When Au2 Ir1 Ru1 (I-4m2, no. 119) is calculated with PBEsol+DMFT (remark: doubtful: differences from other cells or methods may come from unequal k-meshes, smearings or other settings), the Sommerfeld coefficient γ is 15.132 mJ/(mol K²).
When YScCuNi (F-43m) is calculated with PBEsol+DMFT, the Sommerfeld coefficient γ is 8.384 mJ/(mol K²).
We ran PBEsol+DMFT on a (010)-oriented slab of Al3 Cu1 Ru2 (~12 Å slab cut parallel to the {110} planes of the cubic parent structure) and found that its Sommerfeld coefficient γ is 5.496 mJ/(mol K²).
We ran PBEsol+DMFT on Co1 Ir1 (Pm-3m, no. 221) (remark: not the ground state) and found that its Sommerfeld coefficient γ is 29.02 mJ/(mol K²).
When Cr6CoNi (P-6m2) is calculated with PBEsol+DMFT, the Sommerfeld coefficient γ is 35.040 mJ/(mol K²).
We ran PBEsol+DMFT on MnAlB (Cmmm) and found that its Sommerfeld coefficient γ is 6.162 mJ/(mol K²).
When Fe1 Ga5 Lu1 (P4/mmm, no. 123) is calculated with PBEsol+DMFT, the Sommerfeld coefficient γ is 8.673 mJ/(mol K²).
When ZrTiGe (P4/nmm) is calculated with PBEsol+DMFT, the Sommerfeld coefficient γ is 7.527 mJ/(mol K²).